First-principles data

- MoSTe in #164, nanosheet, 3-layer stack: PBE+D3(BJ) cleaving energy 0.60 J/m²
- Hf2ZrS6 in P-31m, sheet, 1 layer: SevenNet-0+D3(BJ) (machine-learned potential) cleaving energy 0.42 J/m²
- MoSeTe in #62, nanosheet, layer number N = 1: PBE+D3(BJ) cleaving energy 0.61 J/m²
- Sb2SeTe2 in #160, nanosheet, 3-layer stack: PBE+D3(BJ) cleaving energy 0.52 J/m²
- rhombohedral Bi2Se3 in R-3m, sheet, 2 layers: DFT (LDA) cleaving energy 0.29 J/m²
- 10H-lead iodide, nanosheet, 2-layer stack: MACE-MPA-0+D3(BJ) (machine-learned potential) cleaving energy 0.19 J/m²
- Sc2Ge2S5 in #164, nanosheet, 2-layer stack: rev-vdW-DF2 cleaving energy 0.29 J/m²
- monoclinic indium monoselenide in #12, nanosheet, 3-layer stack: PBE+D3(BJ) cleaving energy 0.52 J/m²
- Bi2TeSe2 in C2/m, sheet, 2 layers: PET-MAD-S 1.6+D3(BJ) (machine-learned potential) cleaving energy 0.35 J/m²
- Janus PtSSe in #156, nanosheet, 2-layer stack: DFT (LDA) cleaving energy 0.44 J/m²
- Sn3Se4S2 in #2, nanosheet, 2-layer stack: r²SCAN+D3(BJ) cleaving energy 0.30 J/m²
- PbZnSe2 in #160, nanosheet, 4-layer stack: PET-MAD-S 1.6+D3(BJ) (machine-learned potential) cleaving energy 0.29 J/m²
- tetragonal FeTe in P4/nmm, sheet, 1 layer: PBE+D3(BJ) cleaving energy 0.57 J/m²
- bismuth telluride in #166, nanosheet, layer number N = 1: PBE+D3(BJ) cleaving energy 0.45 J/m²
- TaMoS4 in #12, nanosheet, layer number N = 1: r²SCAN+D3(BJ) cleaving energy 0.47 J/m²
- HfS3 in P21/m, sheet, 1 layer: PET-OMAD-S+D3(BJ) (machine-learned potential) cleaving energy 0.62 J/m²